Computed values

1. BaHfSi3O9 (P-6c2), antisite Si on the Hf sublattice (SiHf): r²SCAN with HSE06 band edges zero-phonon energy for electron capture at a centre of charge +1 5.35 eV, relaxation energy for electron capture in charge state +1 1.41 eV, average phonon energy ⟨ħω⟩ for electron trapping at a defect of charge +1 83 meV, lower limit of the Huang-Rhys parameter for electron capture at q = +1 17.0, classical CC-diagram barrier to nonradiative electron trapping by a defect of charge +1 2.75 eV, luminescence peak if a centre of charge +1 captures an electron radiatively 3.94 eV